DFT results

Task: estimate the GFN1-xTB (tight binding) result for CdGa<sub>2</sub>O<sub>4</sub> [R3m].
Answer: volume of the conventional unit cell (hexagonal axes) 562.8 Å³, number of formula units Z 6 and volume per atom 13.40 Å³

Task: estimate the PET-MAD-S 1.6 (machine-learned potential) result for CdAg<sub>6</sub>Al [P4/mmm].
Answer: volume of the conventional unit cell (Z = 1) 139.3 Å³